{"formula": "cubic ZnBe₃Te₄", "sg": "#215", "xc": "r2SCAN, from the elastic constants", "compressional wave speed in the polycrystal [km s⁻¹]": 4.51, "vt (polycrystal) [km s⁻¹]": 2.65, "elastic Debye temperature [K]": 301}
{"formula": "hexagonal CuRhO₂", "sg": "#194", "xc": "r2SCAN+U, from the elastic constants", "compressional wave speed in the polycrystal [km s⁻¹]": 5.87, "vt (polycrystal) [km s⁻¹]": 2.56, "elastic Debye temperature [K]": 370}